Q: What does r²SCAN+rVV10 give for Fm-3m ZrN(100) on C2/m TiO(20-1), fit 2?
A: The work of separation per unit area is 1.67 J/m², the minimum interfacial distance is 2.20 Å and the contact potential is -0.416 eV.

Task: estimate the r²SCAN+rVV10 result for CaTe(100) covered by hexagonal La(0001) (remark: this method failed a lab check: work of separation).
Answer: work of separation per unit area 0.89 J/m²

Task: estimate the r²SCAN+rVV10 result for Rb<sub>2</sub>SnCl<sub>6</sub>(111) covered by LiZn(111) (remark: this method failed a lab check: work of separation).
Answer: work of separation per unit area 1.47 J/m²

Q: What does r²SCAN+rVV10 give for monoclinic ZrO<sub>2</sub>(110) covered by IrO<sub>2</sub>(101) (remark: this method failed a lab check: work of separation)?
A: The work of separation per unit area is 1.61 J/m².

Task: estimate the r²SCAN+rVV10 result for Im-3m Fe(100) on P63/m Si3N4(10-10) (remark: this method failed a lab check: work of separation).
Answer: work of separation per unit area 2.81 J/m²

Q: What does r²SCAN+rVV10 give for the GaN(11−20)–Os(0001) interface (remark: this method failed its lab check)?
A: The interface separation energy is 2.52 J/m², the work of adhesion (capped at twice the metal surface energy) is 2.52 J/m² and the angle of contact is 108 deg.

Task: estimate the r²SCAN+rVV10 result for La<sub>2</sub>Zr<sub>2</sub>O<sub>7</sub>(110) covered by CaMg<sub>2</sub>As<sub>2</sub>(0001).
Answer: work of separation per unit area 0.86 J/m², minimum interfacial distance 1.99 Å and interface dipole 0.94 eV

Q: What does r²SCAN+rVV10 give for CrB(010) covered by CaTi<sub>2</sub>O<sub>4</sub>(001)?
A: The work of separation per unit area is 3.41 J/m², the minimum interfacial distance is 1.91 Å and the contact potential is -1.38 eV.

Task: estimate the r²SCAN+rVV10 result for Pna21 BiInO3(100) on Pnma Sb2Se3(100).
Answer: work of separation per unit area 0.566 J/m², minimum interfacial distance 2.09 Å and interface dipole 0.0786 eV

Q: What does r²SCAN+rVV10 give for ZrCoBi(110) covered by AlSb(110)?
A: The work of separation per unit area is 2.10 J/m², the minimum interfacial distance is 2.55 Å and the interface dipole is 0.21 eV.

Task: estimate the r²SCAN+rVV10 result for BaHfN<sub>2</sub>(001) covered by hexagonal CuAlO<sub>2</sub>(10-10).
Answer: work of separation per unit area 0.736 J/m², minimum interfacial distance 1.77 Å and interface dipole 1.16 eV

Q: What does r²SCAN+rVV10 give for the Ti<sub>2</sub>N(111)–Nb(110) interface?
A: The interface separation energy is 3.69 J/m², the work of adhesion (capped at twice the metal surface energy) is 3.69 J/m², the angle of contact is 60.6 deg and the interfacial distance is 2.19 Å.

Q: What does r²SCAN+rVV10 give for I4/mcm Fe2B(001) on R-3m CdCN2(01-12) (remark: this method failed a lab check: work of separation)?
A: The work of separation per unit area is 1.02 J/m².

Task: estimate the r²SCAN+rVV10 result for Ru(0001) on B-ended W2B(001) (CuAl2 structure) (remark: this method failed its lab check).
Answer: interface separation energy 5.01 J/m², work of adhesion (capped at twice the metal surface energy) 5.01 J/m² and angle of contact 57 deg

Q: What does r²SCAN+rVV10 give for Pt<sub>2</sub>Ge(10-10) covered by CoAl(110)?
A: The work of separation per unit area is 3.57 J/m², the minimum interfacial distance is 2.36 Å and the contact potential is -0.108 eV.

Q: What does r²SCAN+rVV10 give for Fm-3m ZrC(100) on Fm-3m Cu(100), fit 4?
A: The work of separation per unit area is 2.24 J/m², the minimum interfacial distance is 2.08 Å and the contact potential is -0.907 eV.

Q: What does r²SCAN+rVV10 give for the Mo<sub>2</sub>C(111)–Co(0001) interface (remark: this method failed its lab check)?
A: The interface separation energy is 3.88 J/m², the work of adhesion (capped at twice the metal surface energy) is 3.88 J/m² and the angle of contact is 58 deg.

Q: What does r²SCAN+rVV10 give for SiC<sub>2</sub>N<sub>4</sub>(110) covered by NiF<sub>2</sub>(110)?
A: The work of separation per unit area is 0.119 J/m², the minimum interfacial distance is 1.94 Å and the interface dipole is 2.32 eV.

Task: estimate the r²SCAN+rVV10 result for BaZnO<sub>2</sub>(01-12) covered by tetragonal BaTiO<sub>3</sub>(110).
Answer: work of separation per unit area 1.77 J/m², minimum interfacial distance 1.89 Å and interface dipole -0.04 eV

Q: What does r²SCAN+rVV10 give for Li<sub>3</sub>P(0001) covered by Cu(111) (remark: this method failed a lab check: work of separation)?
A: The work of separation per unit area is 1.14 J/m².

Q: What does r²SCAN+rVV10 give for Bi<sub>2</sub>GeTe<sub>4</sub>(0001) covered by Ir<sub>3</sub>Si(001) (remark: this method failed a lab check: work of separation)?
A: The work of separation per unit area is 2.08 J/m².

Task: estimate the r²SCAN+rVV10 result for CdCl<sub>2</sub>(0001) covered by K<sub>2</sub>S<sub>3</sub>(100).
Answer: work of separation per unit area 0.10 J/m², minimum interfacial distance 3.21 Å and interface dipole 0.32 eV

Q: What does r²SCAN+rVV10 give for InSe(0001) (P6<sub>3</sub>/mmc) covered by PdGe(011) (remark: this method failed a lab check: work of separation)?
A: The work of separation per unit area is 0.362 J/m².

Q: What does r²SCAN+rVV10 give for Y<sub>3</sub>TaO<sub>7</sub>(100) covered by NdAlO<sub>3</sub>(11-20)?
A: The work of separation per unit area is 1.80 J/m², the minimum interfacial distance is 1.84 Å and the interface dipole is 2.33 eV.

Task: estimate the r²SCAN+rVV10 result for Cu<sub>3</sub>VS<sub>4</sub>(110) covered by rhombohedral LaAlO<sub>3</sub>(10-14).
Answer: work of separation per unit area 1.03 J/m², minimum interfacial distance 1.94 Å and interface dipole 0.302 eV

Task: estimate the r²SCAN+rVV10 result for BaSiO<sub>3</sub>(001) covered by BaO(100).
Answer: work of separation per unit area 0.506 J/m², minimum interfacial distance 2.66 Å and interface dipole -0.479 eV

Q: What does r²SCAN+rVV10 give for KNdTe<sub>2</sub>(0001) covered by ZnTiO<sub>3</sub>(0001), fit 2?
A: The work of separation per unit area is 0.479 J/m², the minimum interfacial distance is 2.58 Å and the interface dipole is 2.09 eV.

Q: What does r²SCAN+rVV10 give for bilayer BiS<sub>2</sub>?
A: The separation energy per unit area is 0.373 J/m², the shear stiffness K<sub>s</sub> is 19.8 GPa/nm and the vertical gap between the layers' outermost atomic centres is 1.80 Å.

Task: estimate the r²SCAN+rVV10 result for SiGe(110) covered by TiO<sub>2</sub>(112) (I4<sub>1</sub>/amd).
Answer: work of separation per unit area 1.21 J/m², minimum interfacial distance 1.65 Å and interface dipole 0.278 eV

Q: What does r²SCAN+rVV10 give for P63/mmc Re(10-11) on Cmcm Ta3N5(110) (remark: this method failed a lab check: work of separation)?
A: The work of separation per unit area is 3.02 J/m².

Task: estimate the r²SCAN+rVV10 result for LaAsTe(001) covered by LaOF(001).
Answer: work of separation per unit area 1.25 J/m², minimum interfacial distance 2.34 Å and interface dipole -0.04 eV

Q: What does r²SCAN+rVV10 give for GeS(100) covered by TiGe<sub>2</sub>(010) (remark: this method failed a lab check: work of separation)?
A: The work of separation per unit area is 0.58 J/m².